Simulation summary

Within DFT-PBEsol, ScVTa₂O₈ in P2 is found to have a net magnetic moment μ of 0.17 μ_B/atom.
Within r²SCAN+SOC, Fe₂Pt in P6₃/mmc is found to have a MAE per unit volume of 5.07 MJ/m³, a MAE of 0.61 meV per magnetic atom, a magnetic anisotropy field HK of 7.2 T, a κ (magnetic hardness) of 1.43, a theoretical maximum energy product of 623 kJ/m³ and a spin-only saturation magnetization μ₀M_s of 1.77 T.
Within DFT (r2SCAN), Y2Ir4InSn3 in P-4m2 is found to have a number of 4d electrons per yttrium atom in filled states of 1.8, an occupied Y 4d band center relative to the Fermi level of -2.55 eV, a number of 5d electrons per iridium atom in filled states of 8.2, an occupied Ir 5d band center relative to the Fermi level of -2.59 eV, a number of 5s electrons per indium atom in filled states of 1.1 and an occupied In 5s band center relative to the Fermi level of -6.39 eV.
La8As3PTe4 in R-3m was studied in r²SCAN+rVV10, where its unscreened Drude plasma frequency ħω_p equals 3.44 eV, its minimum unscreened ħω_p over polarizations equals 2.92 eV, its lowest plasmon energy equals 1.40 eV, its photon-energy span of the clear window above the plasmon equals 0.42 eV, its fraction of incident sunlight absorbed by an opaque specimen equals 64 % and its daylight transmission at 10 nm thickness equals 62 %.
Ag in an interstitial position (Agᵢ) in BiIn₃S₄ in Cc was studied in r²SCAN+rVV10, against HSE06's band edges, where its deepest defect transition level, from the nearer of the VBM and CBM equals 0.47 eV.
Pm-3m NiAl(110) on P21/c HfO2(10-1) was studied in r²SCAN+rVV10 (remark: this method failed a lab check: work of separation), where its separation work equals 1.50 J/m².
Within DFT (r2SCAN), Sr₃Pt₄Cd₇ in Immm is found to have a highest Γ-point phonon frequency without LO–TO splitting of 153 cm⁻¹, a min. optical phonon freq. of 40 cm⁻¹ and a Sr vibrational wavenumber (in phase with its own images) of 110.7 cm⁻¹.
B2 ScZn in Pm-3m was studied in DFT (r2SCAN), where its phonon cutoff energy equals 31 meV.